First-principles data

At the r2SCAN+rVV10 level, SbVC₂ (R3m) shows a unit-cell volume (hexagonal axes, 12 atoms) of 200.6 Å³.